Computed values

Q: What does MACE-MPA-0 (machine-learned potential) give for NaBiTi2O6 (R3)?
A: The cell volume V (hexagonal axes) is 363.4 Å³ and the number of formula units Z is 3.